BaCuTeF (space group P4/nmm)
functional: r2SCAN meta-GGA
magnetic moment per formula unit: 0.00 μB

SiC2F8 (space group C2)
functional: optB86b-vdW
magnetic moment per formula unit: 0.00 μB

InAl3Sb4 (space group P-43m)
functional: r2SCAN meta-GGA
total spin moment: 0.00 μB per formula unit

HfVCSi (space group R3m)
functional: LAK
remark: another spin order may be lower
total spin moment per formula unit: 0.85 μB